Simulation summary

γ-GaSe (R3m) by r2SCAN+rVV10 → mean linear thermal expansion (1000 K) 10.3 ppm/K, mean linear thermal expansion (1300 K) 10.3 ppm/K
YAB (yttrium aluminium borate) (R32, #155) by r2SCAN meta-GGA → mean linear thermal expansion (1000 K) 6.6 ppm/K, mean linear thermal expansion (1300 K) 6.8 ppm/K
trigonal bismuth indium sulfide Bi2In4S9 (P-3c1, #165) by r2SCAN meta-GGA → mean linear thermal expansion (1000 K) 10.9 ppm/K, mean linear thermal expansion (1300 K) 10.9 ppm/K
hexagonal intermetallic CoRu7 (P-6m2, #187) by r2SCAN meta-GGA → mean linear thermal expansion (100 K) 4.2 ppm/K, mean linear thermal expansion (200 K) 6.5 ppm/K, mean linear thermal expansion (300 K) 7.2 ppm/K, mean linear thermal expansion (400 K) 7.5 ppm/K, mean linear thermal expansion (500 K) 7.6 ppm/K, mean linear thermal expansion (700 K) 7.8 ppm/K
alpha-silver aluminium oxide by r2SCAN meta-GGA → mean linear thermal expansion (1000 K) 9.5 ppm/K, mean linear thermal expansion (1300 K) 9.7 ppm/K